First-principles data

GaZn$_3$Ir$_2$ (#15) was studied in r2SCAN, where its Ir 5d PDOS per atom integrated over occupied states equals 8.4, its mean energy of the filled iridium 5d states measured from the Fermi level equals -2.84 eV, its Zn 3d PDOS per atom integrated over occupied states equals 10, its mean energy of the filled zinc 3d states measured from the Fermi level equals -7.28 eV, its Ga 4s PDOS per atom integrated over occupied states equals 1.4 and its mean energy of the filled gallium 4s states measured from the Fermi level equals -6.86 eV.

Within r²SCAN+U, Fe$_3$MnSr$_4$O$_{12}$ (#229) is found to have a ħω_p (intraband, unscreened) of 2.76 eV, a solar energy absorption of an opaque layer of 66 %, a visible light transmittance of a 10 nm film of 65 % and an average imaginary part of the interband relative permittivity (800–2500 nm) of 7.5.